{"formula": "Ba7BiCu4Ir4O24", "sg": "P-1", "xc": "r²SCAN+U", "magnetic moment [μB per formula unit]": 0.00}
{"formula": "hexagonal TaNb2B6", "sg": "P6/mmm", "xc": "DFT-r2SCAN", "magnetic moment [μB per formula unit]": 0.00}
{"formula": "triclinic PdV2F12", "sg": "P-1", "xc": "r²SCAN+U+rVV10", "total magnetic moment [μB/formula unit]": 0.00}
{"formula": "cubic YMnCo4", "sg": "F-43m", "xc": "DFT-r2SCAN", "total spin moment [μB/formula unit]": 10.23}
{"formula": "orthorhombic MgCuAs", "sg": "Pmmm", "xc": "DFT-r2SCAN", "magnetic moment per formula unit [μB]": 0.00}
{"formula": "tetragonal Fe4Pt", "sg": "I4/mmm", "xc": "DFT-r2SCAN", "total magnetic moment [μB/formula unit]": 12.13}
{"formula": "Mn3Ta2O8", "sg": "I41/a", "xc": "optB88-vdW", "remark": "in its own antiferromagnetic order", "magnetic moment [μB per formula unit]": 0.00}
{"formula": "rhombohedral CsCuCo2Cl8", "sg": "R-3", "xc": "r²SCAN+U+rVV10", "magnetic moment [μB per formula unit]": 4.00}